Crystal & Space group & System & Method & Result \\
\hline
Ta10Ga6C & P-31m & (0001) surface, ending in half a plane of Ta over Ta3Ga3 & r²SCAN & out-of-plane displacement of outer tantalum atoms (positive away from the slab centre) -0.04 angstrom \\
hexagonal Laves phase V2Zr(10-10) surface & - & Zr2V termination above 2 V & r²SCAN & out-of-plane displacement of outer zirconium atoms (positive away from the slab centre) -0.12 angstrom; out-of-plane displacement of outer vanadium atoms (positive away from the slab centre) -0.04 angstrom \\
Cs4O3Pb(001) surface & No. 4 & O termination above Cs & r2SCAN+rVV10 & out-of-plane displacement of outer oxygen atoms (positive away from the slab centre) -0.30 angstrom \\
Ni5Pt2(100) surface & No. 12 & half a plane of Ni termination above Ni and Ni & r²SCAN & out-of-plane displacement of outer nickel atoms (positive away from the slab centre) -0.18 angstrom \\
ordered Hf0.5Zr0.5N(10-14) surface & No. 166 & HfZrN2 termination above HfZrN2 & r²SCAN & out-of-plane displacement of outer nitrogen atoms (positive away from the slab centre) 0.06 angstrom; out-of-plane displacement of outer zirconium atoms (positive away from the slab centre) -0.12 angstrom; out-of-plane displacement of outer hafnium atoms (positive away from the slab centre) -0.10 angstrom \\
GeNiZr(100) surface & No. 62 & half a plane of Zr termination above half a plane of Zr and Ni & r²SCAN & out-of-plane displacement of outer zirconium atoms (positive away from the slab centre) -0.27 angstrom \\
NaYGeO4 & Pnma & (010) surface, ending in half a plane of Na over O & r²SCAN & out-of-plane displacement of outer sodium atoms (positive away from the slab centre) 0.10 angstrom \\
half-Heusler MgCuSb & F-43m & (100) surface, ending in half a plane of Cu over MgSb & r²SCAN & out-of-plane displacement of outer copper atoms (positive away from the slab centre) -0.56 angstrom \\
In3Rh2Ti3(0001) surface & No. 189 & half a plane of Ti termination above Rh2In3 & r²SCAN & out-of-plane displacement of outer titanium atoms (positive away from the slab centre) -0.32 angstrom \\
Mg3MoN4 & Pmn21 & (110) surface, ending in Mg over N and Mg & r²SCAN & out-of-plane displacement of outer magnesium atoms (positive away from the slab centre) -0.20 angstrom \\
β-zinc tetraborate(010) surface & - & O termination above 2 B (out of B2O4), Zn, 4 O (out of B2O4) and 2 O & r²SCAN & out-of-plane displacement of outer oxygen atoms (positive away from the slab centre) -0.11 angstrom \\
La2Si2Y(100) surface & No. 127 & La termination above Si & r²SCAN & out-of-plane displacement of outer lanthanum atoms (positive away from the slab centre) -0.03 angstrom \\
CdMg2S2Se(310) surface & No. 36 & MgCdSeS termination above MgS & r2SCAN+rVV10 & out-of-plane displacement of outer selenium atoms (positive away from the slab centre) 0.23 angstrom; out-of-plane displacement of outer cadmium atoms (positive away from the slab centre) -0.55 angstrom; out-of-plane displacement of outer sulfur atoms (positive away from the slab centre) 0.10 angstrom; out-of-plane displacement of outer magnesium atoms (positive away from the slab centre) -0.49 angstrom \\
Ba3GeO5 & I4/mcm & (100) surface, ending in Ba over 2 O & r²SCAN & out-of-plane displacement of outer barium atoms (positive away from the slab centre) -0.35 angstrom \\
CuMnTe4(10-1) surface & No. 10 & half a plane of Cu termination above Te & r2SCAN+rVV10 & out-of-plane displacement of outer copper atoms (positive away from the slab centre) -1.04 angstrom \\
In5Sr3(010) surface & No. 63 & 2 Sr termination above 2 In & r²SCAN & out-of-plane displacement of outer strontium atoms (positive away from the slab centre) -0.02 angstrom \\